| Compound | Symmetry | Functional | Formation energy [eV/atom] |
|---|---|---|---|
| Hg₂GeO₄ | Fddd, no. 70 | r²SCAN | -1.01 |
| Sr₃RhO₆ | C2/m, no. 12 | r²SCAN | -2.15 |
| NaBa₄Pu₃O₁₂ | C2/m, no. 12 | r2SCAN+U | -3.10 |
| C22H26Br2CuN2O4 | P-1 | r2SCAN+rVV10 | -0.15 |